Simulation summary

r²SCAN+U predicts that Ce$_6$PuO$_{12}$ [R$\bar{3}$, rhombohedral] has a magnetisation of 0.31 T and a spin polarisation at Fermi level of 100 %.

r²SCAN predicts that Ba5Zn6 [Cmmm] has a mean Bader basin volume (Ba) of 34.7 Å³ and a mean Bader basin volume (Zn) of 31.9 Å³.